Q: What does DFT (r2SCAN) give for OTi3Zn2 (space group #213)?
A: The unit cell volume is 315.6 Å³ and the number of formula units Z is 4.

Task: estimate the mBEEF result for Mo3V (space group #71).
Answer: unit cell volume 118.2 Å³, number of atoms in the cell 8 and volume per atom 14.78 Å³

Q: What does PET-OMat-S (machine-learned potential) give for AsAuCu2S4 (space group #111)?
A: The unit cell volume is 160.4 Å³ and the number of atoms in the cell is 8.

Task: estimate the Tersoff (force field) result for C7Si (space group #215).
Answer: unit cell volume 53.87 Å³, number of formula units Z 1 and volume per atom 6.734 Å³

Task: estimate the hybrid DFT (HSE06) result for GeInLa2Zn2 (space group #38).
Answer: unit cell volume (Z = 2) 295.8 Å³

Task: estimate the Stillinger-Weber (force field) result for SSeTe2Zn4 (space group #8).
Answer: unit cell volume 397.7 Å³ and number of formula units Z 2

Q: What does r2SCAN+SOC give for BrClILa (space group #6)?
A: The unit cell volume is 259.2 Å³, the number of atoms in the cell is 8 and the volume per atom is 32.40 Å³.

Q: What does DFT (r2SCAN) give for Ge2Sb4Sr3 (space group #14)?
A: The unit cell volume is 1195 Å³, the number of formula units Z is 4 and the volume per atom is 33.19 Å³.

Task: estimate the DFT (r2SCAN) result for AlCuGe (space group #216).
Answer: unit cell volume (12 atoms) 189.8 Å³

Task: estimate the DFT (r2SCAN) result for Al9As15Ga7Si (space group #160).
Answer: unit cell volume (hexagonal axes, Z = 3) 2190 Å³

Task: estimate the DFT (r2SCAN) result for YAl2Ge (space group P4/mmm).
Answer: unit cell volume (Z = 1) 77.60 Å³

Task: estimate the r2SCAN+rVV10 result for Au4S (space group #67).
Answer: unit cell volume (Z = 32) 3357 Å³

Q: What does PET-OMAD-S (machine-learned potential) give for Al3As2P (space group #44)?
A: The unit cell volume (Z = 2) is 264.3 Å³.

Task: estimate the r2SCAN+D3 result for orthorhombic perovskite lanthanum scandium oxide.
Answer: unit cell volume (20 atoms) 264.0 Å³

Task: estimate the PET-OMat-S (machine-learned potential) result for Ge3NiPt5 (space group #38).
Answer: unit cell volume 276.0 Å³, number of atoms in the cell 18 and volume per atom 15.33 Å³

Task: estimate the PET-OMAD-S (machine-learned potential) result for InSi (space group #216).
Answer: unit cell volume 217.0 Å³ and number of formula units Z 4